HSE06 gives CsRbAg6Te2S2 in Cm a conventional cell volume of 869.4 Å³ and a number of atoms in the cell of 24.
MACE-MPA-0 (machine-learned potential) predicts that GaIn5N6 in #8 has a cell volume of 368.2 Å³ and a number of formula units Z of 2.
r2SCAN predicts that NbCo2Ru in P4/mmm has a unit cell volume (Z = 1) of 52.56 Å³.
HSE06+D3 gives ordered BeTe0.5Se0.5 in #122 a unit cell volume of 299.0 Å³ and a number of atoms in the cell of 16.
r2SCAN+D3(BJ) predicts that SnTi2ZrSe8 in #10 has a unit cell volume of 288.2 Å³, a number of atoms in the cell of 12 and a volume per atom of 24.02 Å³.
PET-OMAD-S (machine-learned potential) predicts that Hf2O in #164 has a volume of the unit cell of 45.00 Å³ and a number of formula units Z of 1.
r2SCAN gives Sc3GdO6 in #14 a volume of the conventional unit cell (Z = 8) of 984.8 Å³ and a volume per atom of 12.31 Å³.
r2SCAN predicts that M-type LuTaO4 in C2/c has a cell volume V (Z = 4) of 284.0 Å³.